Sr₃Fe₂O₅(011) surface in Immm, terminated by a half-occupied layer of O, with Fe, O and Sr beneath by r2SCAN+U => O surface-atom displacement along the outward normal, referenced to the slab center 0.09 angstrom
Na₂LaCeF₈ in I-4m2 by r2SCAN+U => formation energy from the elements -4.0 eV atom⁻¹
ZrAuB in Cmcm by DFT-r2SCAN => average Bader volume per Zr atom 12.6 Å³, average Bader volume per Au atom 20.1 Å³, average Bader volume per B atom 10.6 Å³
Rb2U2O7 in P21/c by DFT-r2SCAN => E_hull 12 meV per atom, cohesive energy Ec 5.99 eV atom⁻¹, density ρ 6.41 g cm⁻³, formation energy with SOC -3.084 eV atom⁻¹; vs experiment: Rb2U2O7 (phase not stated): formation enthalpy -3232 kJ/mol, or -3.0452 eV/atom (298.15 K, solution calorimetry)
WMoMn4 in F-43m by DFT-r2SCAN => NN Mn–Mn separation 2.43 angstrom, closest Mo–Mn contact distance 2.85 angstrom, closest W–Mn contact distance 2.85 angstrom
Hf₂TiInN in P4/mmm by DFT-r2SCAN => imaginary dielectric function ε2 (interband only) at 3 eV 18, imaginary dielectric function ε2 (interband only) at 5 eV 9.4
C₁₂H₇N₃OS in Cc by r2SCAN+rVV10 => closest C–H contact distance 1.08 angstrom, closest C–N contact distance 1.16 angstrom, closest C–O contact distance 1.21 angstrom, NN C–C separation 1.39 angstrom, closest C–S contact distance 1.73 angstrom
Se₀.₅₆Si₀.₂₆S₀.₁₃Ge₀.₀₅ glass by r2SCAN with HSE06's shift (remark: a learned potential made the glass) => refractive index at 1550 nm 2.138